Computed values

r2SCAN predicts that rhombohedral BaMg₂Ag₄Al (R3̄m) has a volume of the unit cell (hexagonal axes) of 548.4 Å³ and a number of atoms in the cell of 24.
PBE+U gives monoclinic Li₄NiBiO₆ (C2/c) a volume of the unit cell of 477.1 Å³ and a number of formula units Z of 4.
PET-OMAD-S (machine-learned potential) gives L12 LaSn3 (Pm-3m) a volume of the unit cell of 106.4 Å³ and a number of atoms in the cell of 4.
PBE+D3(BJ) predicts that monoclinic NbWMo₂S₈ (Cm) has a volume of the unit cell (24 atoms) of 422.0 Å³.
r2SCAN gives monoclinic WMo₅ (P2/m) a volume of the unit cell of 94.16 Å³ and a number of atoms in the cell of 6.
MACE-MPA-0 (machine-learned potential) gives tetragonal Sr₃HfRuO₇ (I4mm) a volume of the unit cell (24 atoms) of 342.6 Å³.
r2SCAN gives hexagonal RbHf₉N₁₀ (P6₃/mmc) a volume of the unit cell (Z = 2) of 496.8 Å³.
r2SCAN+rVV10 predicts that monoclinic P₂S (P2₁/m) has a volume of the unit cell of 118.5 Å³ and a number of formula units Z of 2.